Computed values

1. SrO₂ (strontium peroxide) (C2/c), free carriers (electrons): r²SCAN with spin–orbit coupling thermopower S with 1e+18 carriers/cm³ at 900 K -811 μV K⁻¹, thermopower S with 1e+19 carriers/cm³ at 900 K -613 μV K⁻¹, thermopower S with 1e+20 carriers/cm³ at 900 K -416 μV K⁻¹, thermopower S with 1e+21 carriers/cm³ at 900 K -228 μV K⁻¹
2. HfSiO₄ (hafnium silicate) (I4₁/amd), defect pair of a F-on-O substitution and a N-on-O substitution (F(O)–N(O)): PBE0 pair binding energy (energy cost of separating the pair) for F(O)[1+] + N(O)[2+] → (F(O)-N(O))[3+] -0.51 eV, pair binding energy (energy cost of separating the pair) for F(O)[1+] + N(O)[1+] → (F(O)-N(O))[2+] -0.13 eV, pair binding energy (energy cost of separating the pair) for F(O)[1+] + N(O)[0] → (F(O)-N(O))[1+] 0.23 eV, pair binding energy (energy cost of separating the pair) for F(O)[1+] + N(O)[1-] → (F(O)-N(O))[0] 0.70 eV
3. TiAlGe (Cmcm): isotropic Eliashberg theory in r²SCAN superconducting critical temperature T_c (isotropic Migdal–Eliashberg, r2SCAN, with any spin–orbit coupling correction) 0.0 K
4. MoO3 (P4/nmm): r2SCAN meta-GGA (remark: has imaginary modes; without LO-TO splitting) maximum zone-center phonon frequency (no LO-TO splitting) 1005 cm^-1 [expt.: MoO3 (α, orthorhombic, Pnma): highest zone-centre phonon 995 cm⁻¹ (powder, Raman-active modes only, Raman scattering)]